{"formula": "monoclinic Zn2Ag2TeO6", "sg": "C2/m", "case": "at 16 GPa", "xc": "MACE-MPA-0+D3(BJ) (machine-learned potential)", "remark": "without LO-TO splitting", "ω_max(Γ) [cm⁻¹]": 657}
{"formula": "cubic SnGe", "sg": "F-43m", "xc": "r2SCAN", "remark": "without LO-TO splitting", "ω_max(Γ) [cm⁻¹]": 236}
{"formula": "3R-gallium selenide", "xc": "HSE06+D3", "remark": "without LO-TO splitting", "ω_max(Γ) [cm⁻¹]": 311, "observed": "highest zone-centre phonon 307.4 cm⁻¹ (γ, single crystal, 298 K, A1 mode, Raman scattering)"}
{"formula": "ScSeF", "sg": "P63/mmc", "xc": "r2SCAN", "remark": "without LO-TO splitting", "ω_max(Γ) [cm⁻¹]": 362}
{"formula": "monoclinic Hg2Cd4Se2TeS3", "sg": "C2", "case": "at 4 GPa", "xc": "HSE06", "remark": "without LO-TO splitting", "ω_max(Γ) [cm⁻¹]": 299}
{"formula": "ScAuSn", "sg": "Pnma", "xc": "PBEsol", "remark": "without LO-TO splitting", "ω_max(Γ) [cm⁻¹]": 222}
{"formula": "TiV2Ru", "sg": "F-43m", "xc": "PBEsol", "remark": "without LO-TO splitting", "ω_max(Γ) [cm⁻¹]": 289}
{"formula": "tetragonal AlAg5", "sg": "P4/mmm", "case": "ε_[100] = -0.75%, uniaxial", "xc": "HSE06", "remark": "without LO-TO splitting", "ω_max(Γ) [cm⁻¹]": 232}
{"formula": "tetragonal Ni2VZrGe4", "sg": "P4mm", "xc": "SevenNet-l3i5 (machine-learned potential)", "remark": "without LO-TO splitting", "ω_max(Γ) [cm⁻¹]": 281}
{"formula": "tetragonal RhFeSi2", "sg": "P4/mmm", "case": "in the FeCoSi2 lattice", "xc": "PBEsol", "remark": "without LO-TO splitting", "ω_max(Γ) [cm⁻¹]": 440}
{"formula": "rhombohedral Pb4SSe2Te", "sg": "R3m", "xc": "GFN1-xTB (tight binding)", "remark": "without LO-TO splitting", "ω_max(Γ) [cm⁻¹]": 268}
{"formula": "rhombohedral SrBa4Te5", "sg": "R-3m", "case": "ε_[0001] = +3.6%, uniaxial", "xc": "SevenNet-0 (machine-learned potential)", "remark": "without LO-TO splitting", "ω_max(Γ) [cm⁻¹]": 120}
{"formula": "Ba2Zr7O16", "sg": "R-3", "xc": "r2SCAN", "remark": "without LO-TO splitting", "ω_max(Γ) [cm⁻¹]": 758}
{"formula": "hexagonal CsBrF2", "sg": "P63/mmc", "xc": "PBEsol", "remark": "without LO-TO splitting", "ω_max(Γ) [cm⁻¹]": 500}
{"formula": "trigonal MgRbSbCl6", "sg": "P312", "case": "in the RbMgSbBr6 lattice", "xc": "r2SCAN", "remark": "without LO-TO splitting", "ω_max(Γ) [cm⁻¹]": 259}
{"formula": "cubic RuRh3", "sg": "Pm-3m", "case": "in the Rh3Co lattice", "xc": "HSE06", "remark": "without LO-TO splitting", "ω_max(Γ) [cm⁻¹]": 234}
{"formula": "rhombohedral Zn3Hg4Se2Te5", "sg": "R3m", "case": "+2.4% (11-20) biaxial strain", "xc": "PET-OMAD-S (machine-learned potential)", "remark": "without LO-TO splitting", "ω_max(Γ) [cm⁻¹]": 202}
{"formula": "monoclinic TiGa2O5", "sg": "P21", "xc": "r2SCAN", "remark": "without LO-TO splitting", "ω_max(Γ) [cm⁻¹]": 843}
{"formula": "Sr2Ca2Cd2P2BiSb", "sg": "Cm", "xc": "PET-OMAD-S (machine-learned potential)", "remark": "without LO-TO splitting", "ω_max(Γ) [cm⁻¹]": 261}
{"formula": "orthorhombic HgMgSe2", "sg": "Pna21", "xc": "r2SCAN+rVV10", "remark": "without LO-TO splitting", "ω_max(Γ) [cm⁻¹]": 293}
{"formula": "cubic InCu2Ta", "sg": "Fm-3m", "case": "+2% (110) biaxial strain", "xc": "HSE06", "remark": "without LO-TO splitting", "ω_max(Γ) [cm⁻¹]": 187}
{"formula": "LaAlTe3", "sg": "C2/m", "xc": "r2SCAN+rVV10", "remark": "without LO-TO splitting", "ω_max(Γ) [cm⁻¹]": 351}
{"formula": "BaCaMgAsP", "sg": "Cmc21", "xc": "r2SCAN+rVV10", "remark": "without LO-TO splitting", "ω_max(Γ) [cm⁻¹]": 327}
{"formula": "monoclinic PS", "sg": "C2/c", "xc": "vdW-DF-C09", "remark": "without LO-TO splitting", "ω_max(Γ) [cm⁻¹]": 442}